1. Au2 Ga1 Ge2 (Cmc2<sub>1</sub>, No. 36): HSEsol volume of the conventional unit cell (20 atoms) 404.4 Å³
2. Cr1 Li2 Se2 (P-4m2, No. 115): DFT-PBEsol unit cell volume (5 atoms) 102.1 Å³
3. ordered AcY<sub>2</sub>O<sub>4</sub>I<sub>0.5</sub>Br<sub>0.5</sub> (I4/mmm, No. 139): DFT-r2SCAN cell volume (32 atoms) 624.3 Å³
4. Fe3 Ga1 Si2 (P6/mmm, No. 191): r2SCAN+rVV10 cell volume 80.40 Å³, number of formula units Z 1
5. Pt3 Si4 Ti1 (Pm, No. 6): DFT-PBEsol unit cell volume (Z = 1) 120.3 Å³, volume per atom 15.03 Å³
6. rutile tin(IV) oxide: r2SCAN+rVV10 unit cell volume (6 atoms) 72.12 Å³
7. Mg1 O6 Pt1 Pu1 (P-31c, No. 163): DFT-r2SCAN unit-cell volume 214.6 Å³, number of atoms in the cell 18, volume per atom 11.92 Å³
8. sodium hexachlorotantalate (R-3, No. 148): DFT-PBE volume of the unit cell (hexagonal axes) 701.0 Å³, number of formula units Z 3
9. ordered Ba<sub>0.5</sub>Sr<sub>0.5</sub>Si<sub>2</sub> (P-3m1, No. 164): PBE+D4+U conventional cell volume (6 atoms) 142.9 Å³
10. Ge3 Hf1 O8 (P2/m, No. 10): PET-OMAD-S (machine-learned potential) cell volume 121.7 Å³, number of atoms in the cell 12, volume per atom 10.14 Å³
11. Ag4 Al1 Ga1 (P321, No. 150): PET-OMat-S (machine-learned potential) unit-cell volume 307.9 Å³, number of formula units Z 3
12. As1 Cl1 O4 Sr2 (Pbcm, No. 57): DFT-r2SCAN volume of the unit cell (32 atoms) 565.1 Å³
13. Hf4 Mn1 Ru5 (P4/mmm, No. 123): DFT-r2SCAN volume of the conventional unit cell 162.9 Å³, number of formula units Z 1
14. Al2 As1 Ga2 P3 (Pmm2, No. 25): DFT-PBEsol volume of the conventional unit cell 167.2 Å³, number of formula units Z 1
15. Al2 Ga4 O9 (P-3c1, No. 165): DFT-HSE06 cell volume 276.9 Å³, number of atoms in the cell 30
16. Cu3 S3 Sc1 (P-31m, No. 162): DFT-r2SCAN volume of the conventional unit cell (Z = 2) 226.2 Å³
17. Pt5PbGe (P4/mmm): DFT (LDA) unit cell volume (Z = 1) 114.6 Å³, volume per atom 16.37 Å³
18. Pb2 Pt1 S2 Se1 (C2/c, No. 15): vdW-DF-cx volume of the conventional unit cell (24 atoms) 559.5 Å³
19. Nb1 O12 Sr4 Ta1 Ti2 (I4/mmm, No. 139): MACE-MPA-0 (machine-learned potential) unit cell volume 518.8 Å³, number of formula units Z 2
20. Al1 Co4 Ni1 Pt4 (Cmmm, No. 65): PET-OMat-S (machine-learned potential) volume of the unit cell (20 atoms) 263.1 Å³
21. Al1 Ba1 O4 (P1, No. 1): DFT-r2SCAN volume of the unit cell 373.2 Å³, number of atoms in the cell 24
22. Co2 Hf1 P2 (I4/mmm, No. 139): optPBE-vdW unit cell volume 128.3 Å³, number of atoms in the cell 10
23. gallium monosulfide (R-3m, No. 166): HSE06+D3 unit-cell volume (hexagonal axes) 264.8 Å³, number of formula units Z 6, volume per atom 22.07 Å³
24. Ge1 Ir1 Mn1 Mo1 (F-43m, No. 216): SevenNet-l3i5 (machine-learned potential) cell volume (16 atoms) 226.3 Å³